{"formula": "amorphous Hf54Al23Sr23 oxide", "xc": "r²SCAN+rVV10", "remark": "a learned potential made the glass; this method failed its lab check; its conductivities tend to be low", "harmonic Allen-Feldman heat conductivity at 300 K [W m-1 K-1]": 0.700, "heat diffusivity at 300 K [mm²/s]": 0.302}
{"formula": "amorphous Ge16As11Se73", "xc": "r²SCAN+rVV10", "remark": "a learned potential made the glass; this method failed its lab check; its conductivities tend to be low", "harmonic Allen-Feldman heat conductivity at 300 K [W m-1 K-1]": 0.138, "heat diffusivity at 300 K [mm²/s]": 0.106}
{"formula": "amorphous Hf–Y–Al–O–N (24.6 at.% Hf, 12.3 at.% Y, 4.1 at.% Al, 29.5 at.% O and 29.5 at.% N)", "xc": "r²SCAN+rVV10", "remark": "a learned potential made the glass; this method failed its lab check; its conductivities tend to be low", "harmonic Allen-Feldman heat conductivity at 300 K [W m-1 K-1]": 0.774, "heat diffusivity at 300 K [mm²/s]": 0.332}
{"formula": "amorphous GeAsSe (atomic ratio Ge:As:Se = 38:29:33)", "xc": "r²SCAN+rVV10", "remark": "a learned potential made the glass; this method failed its lab check; its conductivities tend to be low", "harmonic Allen-Feldman heat conductivity at 300 K [W m-1 K-1]": 0.198, "heat diffusivity at 300 K [mm²/s]": 0.133}
{"formula": "amorphous Sn21.7Mg8.7Ge5.8O63.8", "xc": "r²SCAN+rVV10", "remark": "a learned potential made the glass; this method failed its lab check; its conductivities tend to be low", "harmonic Allen-Feldman heat conductivity at 300 K [W m-1 K-1]": 0.824, "heat diffusivity at 300 K [mm²/s]": 0.333}
{"formula": "amorphous Si23Al9.7Li4.5O62.8", "xc": "r²SCAN+rVV10", "remark": "a learned potential made the glass; this method failed its lab check; its conductivities tend to be low", "harmonic Allen-Feldman heat conductivity at 300 K [W m-1 K-1]": 1.02, "heat diffusivity at 300 K [mm²/s]": 0.535}
{"formula": "amorphous Si72Ca17Y11 oxynitride with 20% N", "xc": "r²SCAN+rVV10", "remark": "a learned potential made the glass; this method failed its lab check; its conductivities tend to be low", "harmonic Allen-Feldman heat conductivity at 300 K [W m-1 K-1]": 0.842, "heat diffusivity at 300 K [mm²/s]": 0.423}
{"formula": "amorphous Si93N7 at 2.336 g/cm³", "xc": "r²SCAN+rVV10", "remark": "a learned potential made the glass; this method failed its lab check; its conductivities tend to be low", "harmonic Allen-Feldman heat conductivity at 300 K [W m-1 K-1]": 0.787, "heat diffusivity at 300 K [mm²/s]": 0.464}
{"formula": "amorphous Si24.5Mg13.2O62.3", "xc": "r²SCAN+rVV10", "remark": "a learned potential made the glass; this method failed its lab check; its conductivities tend to be low", "harmonic Allen-Feldman heat conductivity at 300 K [W m-1 K-1]": 0.992, "heat diffusivity at 300 K [mm²/s]": 0.492}
{"formula": "amorphous Hf13.4Zr10.2La7.4Al4.2O64.7", "xc": "r²SCAN+rVV10", "remark": "a learned potential made the glass; this method failed its lab check; its conductivities tend to be low", "harmonic Allen-Feldman heat conductivity at 300 K [W m-1 K-1]": 0.814, "heat diffusivity at 300 K [mm²/s]": 0.341}
{"formula": "amorphous Sn16.2Ge8.8W6.2O68.8", "xc": "r²SCAN+rVV10", "remark": "a learned potential made the glass; this method failed its lab check; its conductivities tend to be low", "harmonic Allen-Feldman heat conductivity at 300 K [W m-1 K-1]": 0.600, "heat diffusivity at 300 K [mm²/s]": 0.272}
{"formula": "amorphous GeSbSe (atomic ratio Ge:Sb:Se = 14:53:33)", "xc": "r²SCAN+rVV10", "remark": "a learned potential made the glass; this method failed its lab check; its conductivities tend to be low", "harmonic Allen-Feldman heat conductivity at 300 K [W m-1 K-1]": 0.158, "heat diffusivity at 300 K [mm²/s]": 0.119}